First-principles data

monoclinic RhZn₃K₂F₁₂ (space group C2/m)
functional: DFT (r2SCAN)
K-site Vzz: 1.23 ×10²¹ V/m²
quadrupole asymmetry parameter for potassium: 0.79
absolute value of the nuclear quadrupole coupling constant of potassium: 1.80 MHz
highest nuclear quadrupole resonance frequency of potassium: 0.989 MHz
Rh-site Vzz: -24.2 ×10²¹ V/m²
quadrupole asymmetry parameter for rhodium: 0.13

rhombohedral TlRuS₂O₈ (space group R3̄)
functional: DFT (r2SCAN)
S-site Vzz: -2.77 ×10²¹ V/m²
quadrupole asymmetry parameter for sulfur: 0.00
absolute value of the nuclear quadrupole coupling constant of sulfur: 4.65 MHz
highest nuclear quadrupole resonance frequency of sulfur: 2.33 MHz

orthorhombic CuLa₂CsTeSe₃ (space group Cmcm)
functional: r2SCAN+rVV10
Te-site Vzz: -2.79 ×10²¹ V/m²
quadrupole asymmetry parameter for tellurium: 0.36

orthorhombic In₄IrCa (space group Pmma)
functional: DFT (r2SCAN)
Ca-site Vzz: -2.76 ×10²¹ V/m²
quadrupole asymmetry parameter for calcium: 0.64
absolute value of the nuclear quadrupole coupling constant of calcium: 2.72 MHz
highest nuclear quadrupole resonance frequency of calcium: 0.557 MHz